DFT results

1. cubic AlB3N4 (space group P-43m): PBEsol mass density 3.438 g/cm^3, average nearest-neighbor distance 1.637 Å, lattice parameter a 3.820 Å, mean bond length at the B site for 4-fold coordination 1.617 Å, mean bond length at the Al site for 4-fold coordination 1.779 Å
2. tetragonal ZrGeTe (space group P4/nmm): r2SCAN+D4 mass density 6.98 g/cm^3, decomposition energy (negative if stable) -55 meV/atom, D(E_F) 0.19 per eV per atom [experiment: density 7.66 g/cm³ (tetragonal, X-ray density)]